- triclinic AgRuBrCl6 [P1]: r²SCAN+rVV10 distance between the nearest ruthenium and chlorine atoms 2.26 Å, distance between the nearest bromine and chlorine atoms 2.35 Å, distance between the nearest silver and chlorine atoms 2.57 Å
- monoclinic Sc2Zr3Co2 [C2/m]: r2SCAN distance between the nearest zirconium and cobalt atoms 2.60 Å, distance between the nearest scandium and cobalt atoms 2.69 Å
- cubic KSrCoH6 [F-43m]: r2SCAN distance between the nearest cobalt and hydrogen atoms 1.55 Å, distance between the nearest potassium and hydrogen atoms 2.69 Å, distance between the nearest strontium and hydrogen atoms 2.69 Å
- orthorhombic CaLaNi4In2 [Pmm2]: r2SCAN dNN(Ni–Ni) 2.50 Å, distance between the nearest nickel and indium atoms 2.61 Å, distance between the nearest lanthanum and nickel atoms 2.63 Å, distance between the nearest calcium and nickel atoms 2.73 Å
- trigonal KGeIO6 [P312]: r2SCAN distance between the nearest iodine and oxygen atoms 1.89 Å, distance between the nearest germanium and oxygen atoms 1.90 Å, distance between the nearest potassium and oxygen atoms 2.74 Å
- monoclinic C6H8AuN3 [C2/m]: r²SCAN+rVV10 distance between the nearest carbon and hydrogen atoms 1.08 Å, distance between the nearest carbon and nitrogen atoms 1.16 Å, distance between the nearest gold and carbon atoms 1.98 Å
- orthorhombic Sr5Pd6P6 [Pmma]: r2SCAN dNN(P–P) 2.25 Å, distance between the nearest palladium and phosphorus atoms 2.38 Å, distance between the nearest strontium and palladium atoms 3.17 Å, distance between the nearest strontium and phosphorus atoms 3.21 Å
- trigonal AcCrMoO6 [P312]: r²SCAN+U distance between the nearest molybdenum and oxygen atoms 1.92 Å, distance between the nearest chromium and oxygen atoms 1.98 Å, distance between the nearest actinium and oxygen atoms 2.53 Å
- Heusler Co2TaGa: r2SCAN distance between the nearest cobalt and gallium atoms 2.56 Å, distance between the nearest cobalt and tantalum atoms 2.56 Å
- tetragonal SrScPt2In [I-4m2]: r2SCAN dNN(Pt–Pt) 2.65 Å, distance between the nearest platinum and indium atoms 2.75 Å, distance between the nearest scandium and platinum atoms 2.75 Å, distance between the nearest strontium and platinum atoms 3.35 Å
- tetragonal SrAuZn2Si [I4mm]: r2SCAN distance between the nearest gold and silicon atoms 2.51 Å, distance between the nearest zinc and silicon atoms 2.53 Å, distance between the nearest strontium and gold atoms 3.26 Å
- tetragonal Mg6NiCrO8 [P4/mmm]: r²SCAN+U distance between the nearest nickel and oxygen atoms 2.07 Å, distance between the nearest chromium and oxygen atoms 2.09 Å, distance between the nearest magnesium and oxygen atoms 2.09 Å
- monoclinic Rb3CeY2S6 [C2/m]: r²SCAN+rVV10 distance between the nearest yttrium and sulfur atoms 2.77 Å, distance between the nearest cerium and sulfur atoms 2.86 Å, distance between the nearest rubidium and sulfur atoms 3.27 Å
- tetragonal Ti2MoTc3 [P4/mmm]: r2SCAN distance between the nearest titanium and technetium atoms 2.66 Å, distance between the nearest molybdenum and technetium atoms 2.67 Å
- orthorhombic BaBAsS4 [Pnma]: r²SCAN+rVV10 distance between the nearest boron and sulfur atoms 1.77 Å, distance between the nearest arsenic and sulfur atoms 2.21 Å, distance between the nearest barium and sulfur atoms 3.15 Å
- cubic Sr2PdTiO6 [Fm-3m]: r2SCAN distance between the nearest titanium and oxygen atoms 1.94 Å, distance between the nearest palladium and oxygen atoms 1.98 Å, distance between the nearest strontium and oxygen atoms 2.77 Å
- ternary skutterudite Rh2Ge3Se3 [R-3]: r2SCAN distance between the nearest rhodium and germanium atoms 2.39 Å, distance between the nearest rhodium and selenium atoms 2.50 Å
- orthorhombic NdCrB4 [Pbam]: r2SCAN dNN(B–B) 1.71 Å, distance between the nearest chromium and boron atoms 2.32 Å, distance between the nearest neodymium and boron atoms 2.71 Å
- rhombohedral Ba6IrAgAu2 [R3]: r2SCAN distance between the nearest barium and iridium atoms 3.05 Å, distance between the nearest barium and gold atoms 3.28 Å, distance between the nearest barium and silver atoms 3.42 Å
- monoclinic AgRe4O8F13 [C2]: r²SCAN+rVV10 distance between the nearest rhenium and oxygen atoms 1.67 Å, distance between the nearest rhenium and fluorine atoms 1.83 Å, distance between the nearest silver and fluorine atoms 2.57 Å
- monoclinic Na2MoF5 [C2/c]: r²SCAN+U distance between the nearest molybdenum and fluorine atoms 2.04 Å, distance between the nearest sodium and fluorine atoms 2.19 Å
- triclinic Pd13Sn2 [P-1]: r2SCAN dNN(Pd–Pd) 2.77 Å, distance between the nearest palladium and tin atoms 2.78 Å
- monoclinic La2Ni2Al [C2/c]: r2SCAN distance between the nearest nickel and aluminum atoms 2.58 Å, distance between the nearest lanthanum and nickel atoms 2.89 Å
- tetragonal YScSb [P4/nmm]: r2SCAN distance between the nearest scandium and antimony atoms 3.07 Å, distance between the nearest yttrium and antimony atoms 3.15 Å